DFT results

When ZnTe (P6$_4$22) (at 6 GPa) is calculated with TASK, the m$_h$* (harmonic average over directions) is 0.339 m0. Experimentally, ZnTe (zincblende, F-43m) at ambient pressure has a hole mass of 0.65 m_e (300 K). We ran r²SCAN on RbFeNbS$_3$ (P2$_1$/m) and found that its EFG tensor eigenvalue V$_{zz}$ for Rb is -5.69 ×10²¹ V/m², its EFG asymmetry parameter η at the Rb site is 0.52, its magnitude of the Rb quadrupole coupling constant is 18.4 MHz, its Rb NQR frequency ν$_{NQR}$ (highest line) is 9.58 MHz, its EFG tensor eigenvalue V$_{zz}$ for Fe is -1.77 ×10²¹ V/m² and its EFG asymmetry parameter η at the Fe site is 0.31. We ran GGA-PBEsol on a neutral vacant Sn site (VSn) (5-fold site) in Sr$_2$Rh$_4$Sn$_3$Bi (P$\bar{4}$m2) (30-atom cell) and found that its density of states N(E) averaged over approximately E$_F$ ± 0.4 eV is 0.569 states/eV per atom. We ran r²SCAN+rVV10 on Rb$_4$RaCl$_6$ (Cmcm) and found that its avg. Bader charge (Rb) is 0.85 e, its avg. Bader charge (Ra) is 1.65 e and its avg. Bader charge (Cl) is -0.84 e. We ran r²SCAN+rVV10 on α-Al(100)/orthorhombic PtO$_2$(110) and found that its shortest film–substrate distance is 1.73 Å and its interface dipole potential is -2.95 eV. When Zr$_3$Ag$_2$AuAl$_3$ (P$\bar{6}$2m) is calculated with r²SCAN, the ρ is 7.594 g/cc, the mean NN distance is 2.761 Å, the lattice constant a is 7.500 Å, the unit cell dimension c is 3.444 Å and the mean bond length between the Ag site and its 9 nearest neighbours is 2.854 Å. We ran r²SCAN+rVV10 with HSE06 band edges on O incorporated on the Se sublattice (OSe) in antifluorite Na$_2$Se (Fm$\bar{3}$m) (in the growth that favours it most) and found that its formation energy E$_f$ of the defect with charge +2 for a Fermi level at the top of the valence band is 0.79 eV, its formation energy E$_f$ of the defect with charge +1 for a Fermi level at the top of the valence band is 0.34 eV and its formation energy E$_f$ of the defect with charge 0 for a Fermi level at the top of the valence band is 0.94 eV. We ran HSE06 on Cd$_2$GeSiAs$_2$P$_2$ (P1) and found that its computed E$_{gap}$ is 1.55 eV. We ran rMS-RPBEl on VTiSi$_4$ (F222) (remark: doubtful: it includes the strain energy of another functional's geometry) and found that its formation energy per atom is -0.48 eV atom⁻¹. When glassy Y$_{27.9}$Al$_{4.4}$Zr$_4$Hf$_{3.6}$O$_{52.9}$N$_{7.2}$ is calculated with r²SCAN+rVV10 (remark: a learned potential made the glass), the mass density is 5.40 g/cc. We ran r²SCAN on Sm(SO4)(OH) (P21/c) and found that its VB1–VB2 splitting is 0.00 eV. We ran r²SCAN+rVV10 on ZrBi2 (I4/mcm) (remark: metallic, and in good metals electrons carry most of the heat) and found that its bulk/shear modulus ratio is 2.01, its longitudinal acoustic velocity is 3.58 km s⁻¹, its speed of sound (transverse waves) is 1.96 km s⁻¹, its Debye-averaged speed of sound is 2.18 km s⁻¹, its θ$_D$ is 219 K and its κ$_{min}$ is 0.47 W/m·K. When Ti$_2$Ni$_9$Ga (P4/mmm) is calculated with r²SCAN, the plasma frequency is 2.34 eV, the root-mean-square Fermi velocity is 2.33 ×10⁵ m/s, the resistivity–mean free path product (ρλ) is 27.5 ×10⁻¹⁶ Ω m², the plasma frequency along the direction where it is lowest is 2.16 eV, the maximum plasma energy ħω_p is 2.43 eV and the best-axis ρλ is 24.9 ×10⁻¹⁶ Ω m². When FeTaTe5 (Cmcm) is calculated with r²SCAN+rVV10, the Fe 3d partial density of states at the Fermi level per eV per Fe atom is 0.76, the Ta 5d partial density of states at the Fermi level per eV per Ta atom is 0.27, the Te 5s partial density of states at the Fermi level per eV per Te atom is 0.009 and the Te 5p partial density of states at the Fermi level per eV per Te atom is 0.26. We ran r²SCAN on Hf$_3$Pt$_2$CuZn$_3$ (P$\bar{6}$2m) and found that its unscreened intraband plasma energy is 3.72 eV, its smallest eigenvalue of the unscreened plasma frequency tensor is 2.27 eV, its lowest plasmon energy is 14.47 eV, its Q$_{LSP}$ (−ε′/ε″) at 633 nm is 0.04, its solar absorptivity of the opaque material is 42 % and its light transmittance τ$_v$ of a 10 nm layer is 20 %. We ran r²SCAN+SOC on Sr$_4$Sb$_2$N (I4/mmm) and found that its magnetocrystalline anisotropy constant is 0.11 MJ/m³ and its magnetic anisotropy energy (MAE) is 0.15 meV per magnetic atom. We ran r²SCAN+rVV10 on C$_{12}$H$_9$NO$_4$S$_2$ (P$\bar{1}$) and found that its EFG tensor eigenvalue V$_{zz}$ for N is -10.5 ×10²¹ V/m², its EFG asymmetry parameter η at the N site is 0.30, its magnitude of the N quadrupole coupling constant is 5.18 MHz and its N NQR frequency ν$_{NQR}$ (highest line) is 4.28 MHz. We ran r²SCAN+rVV10 on C$_{10}$H$_{20}$CdN$_{10}$O$_{10}$ (P$\bar{1}$) and found that its electron effective mass is 18.00 m0. We ran r²SCAN on Ta$_5$Nb$_6$Mo (Cmmm) and found that its optical reflectivity R at 450 nm is 53 %, its optical reflectivity R at 550 nm is 51 %, its optical reflectivity R at 633 nm is 52 % and its optical reflectivity R at 650 nm is 53 %. When Y$_5$Mg$_4$Ru$_4$ (I4/m) is calculated with r²SCAN, the shear modulus is 31.4 GPa, the Young's modulus (Y) is 83.4 GPa, the Poisson's ratio is 0.33, the ρ is 5.67 g/cc, the K is 79.9 GPa and the universal elastic anisotropy index is 0.77. When c-Zr$_3$N$_4$ (I$\bar{4}$3d) is calculated with r²SCAN with the gap of HSE06, with independent particles, the film k at 248 nm is 1.75 and the 248 nm refractive index (RI) of the film is 3.46. When LaIrZn$_{11}$ (C2/m) is calculated with r²SCAN, the second-order elastic constant C$_{44}$ is 79.0 GPa, the second-order elastic constant C$_{55}$ is 48.3 GPa, the second-order elastic constant C$_{66}$ is 30.9 GPa, the second-order elastic constant C$_{15}$ is -0.1 GPa, the second-order elastic constant C$_{25}$ is 1.9 GPa and the second-order elastic constant C$_{35}$ is 5.2 GPa. When ZrMnNi$_4$ (F$\bar{4}$3m) is calculated with r²SCAN, the volume dependence of the magnetic moment, ∂ln m/∂ln V is 0.50 and the K is 181 GPa. We ran r²SCAN on YAuGa (P63/mmc) and found that its nearest-neighbour bond length d(Au–Ga) is 2.59 Å and its nearest-neighbour bond length d(Y–Au) is 3.15 Å. We ran r²SCAN+rVV10 with HSE06 band edges on Zn on Cd's site in Cd2ZnSe3 (Imm2) (in the growth that favours it most) and found that its formation energy for E$_F$ in the middle of the band gap is 0.04 eV. We ran r²SCAN on the (101) surface plane of YIrSi$_3$ (I4mm) (terminated by a half layer of Y over Si) and found that its work function is 3.44 eV. When GdNiBC (P4/nmm) is calculated with r²SCAN, the interband imaginary permittivity ε″ at 0.5 eV is 13, the interband imaginary permittivity ε″ at 0.75 eV is 19, the interband imaginary permittivity ε″ at 1 eV is 22, the interband imaginary permittivity ε″ at 1.25 eV is 24, the interband imaginary permittivity ε″ at 1.5 eV is 19 and the interband imaginary permittivity ε″ at 2 eV is 19. When Y$_2$CuGe$_4$O$_{12}$ (P$\bar{1}$) (at 300 K) is calculated with r²SCAN, the frequency at 50% cumulative lattice thermal conductivity for 100 nm grains is 73 cm-1 and the frequency at 90% cumulative lattice thermal conductivity for 100 nm grains is 247 cm-1. We ran r²SCAN on the (02$\bar{3}$) surface plane of Ge$_7$Si$_{25}$ (P1) (terminated by Ge$_5$Si$_{11}$ over Ge$_2$Si$_{14}$, from the bulk band edges) and found that its surface IP is 5.02 eV. We ran GGA-PBEsol on Ag$_3$NiCu$_2$Sn$_2$ (Amm2) (remark: without LO-TO splitting) and found that its highest-frequency Γ mode without LO–TO splitting is 195 cm-1. We ran r²SCAN+rVV10 on Ba$_2$P$_7$Cl (P2$_1$/m) (remark: without LO-TO splitting) and found that its highest-frequency Γ mode without LO–TO splitting is 484 cm-1. When glassy Hf$_{13.6}$Zr$_{12.1}$Al$_{11}$O$_{53.8}$N$_{9.5}$ is calculated with r²SCAN with HSE06's shift (remark: a learned potential made the glass), the computed Tauc optical gap is 4.162 eV and the refractive index (633 nm) is 2.140.